compound; symmetry; case; method; remark; result
IrPt5; Cmmm; -; r2SCAN meta-GGA; -; formation enthalpy 0.06 eV per atom
CsTlRhCl6; P312; -; r2SCAN+rVV10 shifted to the HSE06 gap; -; "absorption threshold for vertical transitions at α = 10 μm⁻¹ 1.84 eV; photovoltaic efficiency limit of a 0.5 μm film from direct optical transitions 8.4 %"
Fm-3m Cu(100) on Pnma SrZrO3(010); -; -; r2SCAN+rVV10; this method failed a lab check: work of separation; work per unit area to separate the interface into two free surfaces 1.33 J m-2
Mg3PtAu2Ga3; P-62m; -; r2SCAN meta-GGA; -; "absorption cross section per unit volume of a small sphere in water from 400 to 700 nm 18 μm²/μm³; absorption cross section per unit volume of a small sphere in water from 700 to 1350 nm 3.0 μm²/μm³"
Sr3Ga3Ge2SbO14; P321; -; evGW@r2SCAN; -; calculated band gap Eg 6.24 eV
TiTaO4; Cmm2; -; HSE06 hybrid DFT; -; calculated band gap Eg 1.77 eV
trigonal caesium hexafluorozirconate (Cs2ZrF6); P-3m1; point defect V_F; r2SCAN with HSE06 band edges; -; "ZPL (h⁺ capture at q = 0) 7.13 eV; Franck–Condon relaxation energy on hole trapping by the 0 charge state 1.61 eV; mean phonon energy ħω for hole capture at q = 0 42 meV; lower bound on the Huang–Rhys factor S for hole capture in charge state 0 38.0; classical activation barrier to radiationless hole capture at a centre of charge 0 4.75 eV; photoluminescence peak energy for radiative recombination of a valence-band hole with the defect in charge state 0 5.52 eV"
tetragonal RuTa2; I4/mmm; -; r2SCAN meta-GGA; -; "μ_0M_s 0.048 T; spin polarisation P(EF) 42 %"
rhombohedral Sc3Te4; R3m; -; r2SCAN+rVV10; -; V/N 28.7 Å3/atom
triclinic Mn8WZr3; P1; -; r2SCAN meta-GGA; -; "average Zr Bader charge 1.25 e; average W Bader charge -0.60 e; average Mn Bader charge -0.40 e"
orthorhombic BaCu2S4V; I222; -; HSE06 hybrid DFT; doubtful; calculated band gap Eg 1.04 eV
rhombohedral Sb (0001) on tetragonal TiAl3 (001); -; -; r2SCAN+rVV10; -; "work per unit area to separate the interface into two free surfaces 1.67 J m-2; shortest interfacial contact distance 2.73 angstrom; contact potential across the interface 0.05 eV"
3R-tungsten(IV) sulfide; -; neutral point defect V_W, in the tungsten-rich limit; r2SCAN+rVV10; -; E_f 6.79 eV
trigonal Co8Ta3Ti; P3m1; -; DFT (PBEsol); -; formation enthalpy -0.28 eV per atom
molybdenite (moly disulfide); P6_3/mmc; vanadium atom occupying a Mo lattice site, in the growth limit that most favours this defect; r2SCAN+rVV10 with HSE06 band edges; -; "defect formation energy of the 0 charge state for EF at the valence band edge 0.39 eV; defect formation energy of the -1 charge state for EF at the valence band edge 0.48 eV"
chalcopyrite lithium indium ditelluride; -; -; r2SCAN+rVV10; -; "principal component of the electric field gradient at the lithium site 0.022 ×10²¹ V/m²; asymmetry parameter η of the Li EFG tensor 0.00; magnitude of CQ(Li) 0.022 MHz; Li NQR frequency ν_NQR (highest line) 0.011 MHz; principal component of the electric field gradient at the indium site 0.37 ×10²¹ V/m²; asymmetry parameter η of the In EFG tensor 0.00"